Calculated properties

CrLiCs2O4 in Cc, No. 9 by r2SCAN+U -> valence band effective density of states N_v at room temperature 9.3e+20 cm⁻³, spacing between the uppermost valence band and the next one of like spin 0.00 eV, energy offset to the valence-band maximum of the other spin channel 2.39 eV
Sc3NpB4O12 in C2, No. 5 by DFT (r2SCAN) -> valence band effective density of states N_v at room temperature 2.1e+21 cm⁻³, spacing between the uppermost valence band and the next one of like spin 0.01 eV, energy offset to the valence-band maximum of the other spin channel 2.51 eV
NaMgMnCl6 in C2/c by r2SCAN+U -> valence band effective density of states N_v at room temperature 3.9e+20 cm⁻³, spacing between the uppermost valence band and the next one of like spin 0.00 eV, energy offset to the valence-band maximum of the other spin channel 0.42 eV
NpLiCsO3 in Cmcm, No. 63 by DFT (r2SCAN) -> valence band effective density of states N_v at room temperature 8.2e+20 cm⁻³, spacing between the uppermost valence band and the next one of like spin 0.00 eV, energy offset to the valence-band maximum of the other spin channel 2.35 eV
C18H24CuN2O16S2 in P-1, No. 2 by r2SCAN+rVV10 -> valence band effective density of states N_v at room temperature 3.8e+20 cm⁻³, spacing between the uppermost valence band and the next one of like spin 0.84 eV, energy offset to the valence-band maximum of the other spin channel 0.43 eV
Mn3Ni3Te2O16 in Cm, No. 8 by r2SCAN+U -> valence band effective density of states N_v at room temperature 2.6e+20 cm⁻³, spacing between the uppermost valence band and the next one of like spin 0.64 eV, energy offset to the valence-band maximum of the other spin channel 0.50 eV
EuCm3V4O16 in C222, No. 21 by DFT (r2SCAN) -> valence band effective density of states N_v at room temperature 1.2e+21 cm⁻³, spacing between the uppermost valence band and the next one of like spin 0.00 eV, energy offset to the valence-band maximum of the other spin channel 0.02 eV
Ce8VS17 in C2/m by DFT (r2SCAN) -> valence band effective density of states N_v at room temperature 2.8e+20 cm⁻³, spacing between the uppermost valence band and the next one of like spin 0.00 eV, energy offset to the valence-band maximum of the other spin channel 0.32 eV
Na8CmO6 in P-1, No. 2 by DFT (r2SCAN) -> valence band effective density of states N_v at room temperature 5.6e+20 cm⁻³, spacing between the uppermost valence band and the next one of like spin 0.00 eV, energy offset to the valence-band maximum of the other spin channel 0.78 eV
CuAgBaF6 in P312, No. 149 by DFT (r2SCAN) -> valence band effective density of states N_v at room temperature 2.1e+21 cm⁻³, spacing between the uppermost valence band and the next one of like spin 0.00 eV, energy offset to the valence-band maximum of the other spin channel 0.18 eV
CrMg30SrO32 in P4/mmm, No. 123 by r2SCAN+U -> valence band effective density of states N_v at room temperature 5.7e+20 cm⁻³, spacing between the uppermost valence band and the next one of like spin 1.42 eV
KZnNpS3 in Cmcm by r2SCAN+rVV10 -> valence band effective density of states N_v at room temperature 1e+20 cm⁻³, spacing between the uppermost valence band and the next one of like spin 0.00 eV, energy offset to the valence-band maximum of the other spin channel 2.29 eV
UCrI6 in C2/m, No. 12 by r2SCAN+U+rVV10 -> valence band effective density of states N_v at room temperature 5.1e+19 cm⁻³, spacing between the uppermost valence band and the next one of like spin 0.35 eV, energy offset to the valence-band maximum of the other spin channel 0.99 eV
InCoRbCl6 in C2, No. 5 by r2SCAN+U+rVV10 -> valence band effective density of states N_v at room temperature 4.6e+20 cm⁻³, spacing between the uppermost valence band and the next one of like spin 0.00 eV, energy offset to the valence-band maximum of the other spin channel 0.06 eV
C20H8CoN6S8 in P-1 by r2SCAN+rVV10 -> valence band effective density of states N_v at room temperature 3.8e+20 cm⁻³, spacing between the uppermost valence band and the next one of like spin 0.14 eV, energy offset to the valence-band maximum of the other spin channel 0.02 eV
Ba2WF8 in C2/m by r2SCAN+U -> valence band effective density of states N_v at room temperature 9.4e+20 cm⁻³, spacing between the uppermost valence band and the next one of like spin 0.31 eV, energy offset to the valence-band maximum of the other spin channel 2.62 eV